DFT results

trigonal Ga₃IrNi [P3m1]; r2SCAN+rVV10; net magnetization 0.00 μ_B/atom
hexagonal GaAuCa [P6̄m2]; r2SCAN; bare Drude plasma energy 5.82 eV; lowest plasmon frequency 3.81 eV; energy width of the transparent range above the plasmon 0.00 eV; localized surface plasmon resonance quality factor −ε1/ε2 at 633 nm 0.81; fraction of incident sunlight absorbed by an opaque specimen 32 %
orthorhombic PdLa₃ [Cmcm]; r2SCAN; Vzz(Pd) 9.98 ×10²¹ V/m²; EFG asymmetry parameter η at the Pd site 0.46; absolute value of the nuclear quadrupole coupling constant of palladium 159 MHz; highest pure quadrupole resonance frequency of palladium 46.0 MHz
tetragonal Ga₂ZnZr [P4/mmm]; r2SCAN; elastic constant C11 209 GPa; elastic constant C12 58.6 GPa; elastic constant C13 63.1 GPa; elastic constant C33 224 GPa; elastic constant C44 69.3 GPa; elastic constant C66 79.5 GPa
WMoTe4 [P-6m2], at 600 K; r2SCAN+rVV10; 50% thermal conductivity accumulation frequency 50 cm-1; 90% thermal conductivity accumulation frequency 90 cm-1
rhombohedral In₂S [R3̄m], neutral missing In atom (3-fold site), 24-atom cell; HSE12s; average DOS within approximately ±0.4 eV of the Fermi level 0.284 states/eV per atom
rhombohedral Nb₆LuCl₁₈ [R3̄]; r2SCAN+rVV10; average Bader volume of Lu 13.3 Å³; average Bader volume of Nb 13.6 Å³; average Bader volume of Cl 27.2 Å³
6H-MgRbF₃; r2SCAN; energy above the convex hull 0.0 meV per atom; cohesive energy of the solid 4.56 eV per atom; calculated density 3.98 g/cm3
tetragonal VCrMg₆O₈ [P4/mmm]; r2SCAN+U; optical absorption per unit volume of a small spherical particle in water between 400 and 700 nm 1.1 μm²/μm³; optical absorption per unit volume of a small spherical particle in water between 700 and 1350 nm 9.3 μm²/μm³
L12 Ga₃Ho; r2SCAN; intraband plasma frequency Ωp 7.3 eV; rms Fermi velocity 0.94 ×10⁶ m/s; sum of the spin-up and spin-down DOS at the Fermi energy 0.44 per eV per atom; electron–phonon coupling constant λ 0.70; transport electron-phonon coupling constant 0.71; phonon energy ħω where cumulative λtr(ω) reaches λtr/2 12 meV
trigonal Bi₂PdMg [P3m1]; r2SCAN+rVV10; calculated density 8.98 g/cm3; energy above the lowest-energy combination of other phases 38 meV per atom; cohesive energy of the solid 3.17 eV per atom; DOS at the Fermi level 0.38 per eV per atom
monoclinic ZnMg₂S₃ [Cc]; r2SCAN; electron Fröhlich coupling constant 0.789; polaron binding energy for electrons 39 meV; conduction-band polaron mass 0.30 m_0; Fröhlich electron-phonon coupling parameter for holes 1.86; polaron binding energy Ep (holes) 93 meV; polaron mass for holes 1.8 m_0
cubic AlNiCoTi [F4̄3m]; r2SCAN; local magnetic moment on Ti 0.07 Bohr magnetons; local magnetic moment on Co 1.38 Bohr magnetons; local magnetic moment on Ni 0.65 Bohr magnetons
triclinic VLiH₄P₄O₁₄ [P1̄]; HSE06; calculated smallest direct band-gap energy Eg,dir 3.62 eV
tetragonal Cd₂Hg [I4/mmm]; r2SCAN; calculated density 10.32 g/cm3; energy above the lowest-energy combination of other phases -2 meV per atom; cohesive energy of the solid 0.87 eV per atom; DOS at the Fermi level 0.28 per eV per atom
orthorhombic Ir₅Sr₂B₄ [Fmmm]; r2SCAN; free-carrier plasma frequency 3.39 eV; r.m.s. Fermi speed 3.95 ×10⁵ m/s; interconnect figure of merit ρλ 20.6 ×10⁻¹⁶ Ω m²; min. plasma freq. 3.10 eV; maximum Drude plasma frequency 3.55 eV; ρ × λ (best axis) 19.6 ×10⁻¹⁶ Ω m²